{"compound": "iron metagermanate clinopyroxene", "method": "r2SCAN+U", "magnetic moment [μB per formula unit]": 0.00}
{"compound": "NbCo4Pt", "space_group": "F-43m", "method": "r2SCAN meta-GGA", "magnetic moment [μB per formula unit]": 6.61}
{"compound": "L10 FePd", "space_group": "P4/mmm", "method": "GGA-PBEsol", "magnetic moment [μB per formula unit]": 3.31}
{"compound": "Co3Pt", "space_group": "Pm-3m", "method": "r2SCAN meta-GGA", "magnetic moment [μB per formula unit]": 6.38}